Computed values

[r2SCAN meta-GGA] La₂PdPt₄Sb₃ (No. 115): interband ε2 (0.5 eV) = 54, interband ε2 (0.75 eV) = 31, interband ε2 (1 eV) = 21, interband ε2 (1.25 eV) = 18, interband ε2 (1.5 eV) = 19, interband ε2 (2 eV) = 17
[DFT (PBEsol)] InAl₂N₃ (No. 44), (001)-plane biaxial strain: +2.4%: energy relative to the unstrained cell = 8.881 meV/atom, mean in-plane stress, positive in tension = 4.895 GPa
[r2SCAN meta-GGA] Ag₆InF₁₂ (No. 148): Curie temperature = 88 K, mean field temperature = 178 K, Curie Weiss temperature = 178 K, magnon bandwidth = 394 meV, spin wave stiffness = 227 meV Å², exchange stiffness = 0.97 pJ/m
[r2SCAN meta-GGA] Ta3MoCo2 (Fmm2): electrons per atom (filled shells, Ta 5d) = 4.0, band centre from the Fermi level (filled shells, Ta 5d) = -2.40 eV, electrons per atom (filled shells, Mo 4d) = 5.3, band centre from the Fermi level (filled shells, Mo 4d) = -2.33 eV, electrons per atom (filled shells, Co 3d) = 7.8, band centre from the Fermi level (filled shells, Co 3d) = -2.28 eV
[HSE06 hybrid DFT] Rb₂O (No. 164) (remark: doubtful: it includes the strain energy of another functional's geometry): energy relative to the Fm-3m structure = 22.30 meV/atom
[TASK] TiSn₄O₁₀ (No. 136): computed excess of the least direct gap over the band gap in TASK = 0.00 eV
[r2SCAN meta-GGA] Y₄Mg₃Ag (No. 123): unscreened plasma energy of free electrons = 3.35 eV, lowest plasmon = 11.21 eV, plasmonic quality −ε1/ε2 at 633 nm = 0.19, sunlight absorbed by an opaque piece = 44 %, daylight through a 10 nm film = 32 %, width of hyperbolic range = 0.00 eV
[HSE06 with spin–orbit coupling] Lu₂ZnO₄ (No. 12), n-type conduction: Seebeck coefficient at 600 K (doping 1e+18 per cm³) = -492 μV/K, Seebeck coefficient at 600 K (doping 1e+19 per cm³) = -297 μV/K, Seebeck coefficient at 600 K (doping 1e+20 per cm³) = -124 μV/K
[r2SCAN meta-GGA] Zn₂Ga₃Al₆ (No. 166): unscreened plasma energy of free electrons = 10.69 eV, lowest plasmon = 14.76 eV, plasmonic quality −ε1/ε2 at 633 nm = 2.5, sunlight absorbed by an opaque piece = 9 %, daylight through a 10 nm film = 8 %, width of hyperbolic range = 0.00 eV
[r2SCAN+rVV10] CaCuAl₄ (No. 63): net moment = 0.00 μB/atom
[DFT-LDA] GaAlNP (Pmc21), at 9 GPa: computed band gap = 0.24 eV
[HSE06 hybrid DFT] a-Si₀.₄₂₈₆N₀.₅₇₁₄, Cr_Si, site-averaged (remark: this method missed its lab check in oxides; a learned potential made the glass; often inside a band): vertical level above valence band (charge -1 to -2) = 4.48 eV, vertical level below conduction band (charge -1 to -2) = -0.25 eV
[r2SCAN+rVV10 with HSE06 band edges] AgMg₂AlSe₄ (No. 121), N_Se (remark: further charges may be stable): zero phonon line (electron capture at charge 0) = 2.17 eV, relaxation energy (electron capture at charge 0) = 0.31 eV, mean phonon energy (electron capture at charge 0) = 44 meV, lower bound on the Huang Rhys factor (electron capture at charge 0) = 7.2, classical barrier to nonradiative capture (electron capture at charge 0) = 2.75 eV, emission peak if radiative (electron capture at charge 0) = 1.86 eV
[MVS] SiC (P3m1), +0.75% shear strain between [11-20] and [0001]: hole mass (harmonic mean over directions) = 0.622 m_e, median energy of the optical transitions = 8.402 eV; vs lab value: unstrained SiC (α, hexagonal, P63mc): hole mass 1 m_e
[r2SCAN+rVV10] Cs₂KSbCl₆ (No. 14): energy above hull = 14 meV/atom, cohesive energy = 3.19 eV/atom, density = 3.13 g/cm³, formation energy with spin-orbit coupling = -1.875 eV/atom
[r2SCAN+rVV10] BiAsSe₃ (No. 160): energy of formation = -0.23 eV/atom